{"formula": "GaAl14Ge", "sg": "Amm2", "xc": "r²SCAN", "Ga 4s projected DOS at the Fermi level (states/eV per Ga atom)": 0.10, "Ga 4p projected DOS at the Fermi level (states/eV per Ga atom)": 0.23, "Al 3p projected DOS at the Fermi level (states/eV per Al atom)": 0.24, "Ge 4s projected DOS at the Fermi level (states/eV per Ge atom)": 0.098, "Ge 4p projected DOS at the Fermi level (states/eV per Ge atom)": 0.25}
{"formula": "ZnWNb2", "sg": "No. 123", "xc": "PET-OMat-S (machine-learned potential)", "minimum optical phonon frequency ω_min at the Γ point (imaginary modes negative) [cm^-1]": 136.7}
{"formula": "VZr6Te2", "sg": "No. 189", "xc": "r²SCAN", "maximum integrated spin magnetization within an atomic sphere [μ_B]": 1.47}
{"formula": "Sn2Al2Se3S", "sg": "No. 42", "case": "[010] axis strained by -4.5%, remaining dimensions unchanged", "xc": "GGA-PBEsol", "minimum optical phonon frequency ω_min at the Γ point (imaginary modes negative) [cm^-1]": 47.97}